{"compound": "Ir4 Sc1 Zr3", "space_group": "No. 47", "method": "r2SCAN", "elastic modulus c44 [GPa]": 54.6, "elastic modulus c55 [GPa]": 62.6, "elastic modulus c66 [GPa]": 62.6}
{"compound": "ZnSb (zinc monoantimonide)", "space_group": "No. 14", "method": "r2SCAN+rVV10", "elastic modulus c46 [GPa]": -2.7}